DFT results

HSE06 hybrid DFT run on chalcopyrite copper aluminum diselenide in I-42d, tetragonal finished: hole density-of-states effective mass (HSE06) = 0.71 m_e, electron density-of-states effective mass (HSE06) = 0.16 m_e, HSE06 hole complexity factor = 0.9, HSE06 hole effective mass along the lightest direction = 0.58 m_e, largest eigenvalue of the HSE06 hole effective mass tensor = 0.92 m_e, smallest HSE06-calculated vertical energy distance from the hole band to the next band near the VB edge = 0.10 eV
HSE06 with spin-orbit coupling where it matters, at 300 K run on rhombohedral germanium selenide finished: hole density-of-states effective mass (HSE06) = 1.42 m_e